DFT results

| Compound | Space group | Theory | Result |
|---|---|---|---|
| La2NiBi | Pnma | r2SCAN+rVV10 | EFG V_zz (Ni) -11.4 ×10²¹ V/m²; Ni-site field-gradient asymmetry parameter 0.97; size of the Ni NMR quadrupolar coupling C_Q 44.7 MHz; highest Ni NQR frequency 25.6 MHz; EFG V_zz (Bi) -11.6 ×10²¹ V/m²; Bi-site field-gradient asymmetry parameter 0.59 |
| orthorhombic BaSr10Ca2 | Fmmm, #69 | r2SCAN | EFG V_zz (Ba) -0.68 ×10²¹ V/m²; Ba-site field-gradient asymmetry parameter 0.15; size of the Ba NMR quadrupolar coupling C_Q 3.90 MHz; highest Ba NQR frequency 1.96 MHz; EFG V_zz (Ca) -1.27 ×10²¹ V/m²; Ca-site field-gradient asymmetry parameter 0.09 |
| hexagonal Y3Mg3Cu2Ga | P-62m, #189 | r2SCAN | EFG V_zz (Cu) 2.88 ×10²¹ V/m²; Cu-site field-gradient asymmetry parameter 0.00; size of the Cu NMR quadrupolar coupling C_Q 15.3 MHz; highest Cu NQR frequency 7.66 MHz |
| orthorhombic Cu2HgSiTe2Se2 | Fmm2, #42 | r2SCAN+rVV10 | EFG V_zz (Te) -36.1 ×10²¹ V/m²; Te-site field-gradient asymmetry parameter 0.88; EFG V_zz (Se) 22.8 ×10²¹ V/m²; Se-site field-gradient asymmetry parameter 0.14 |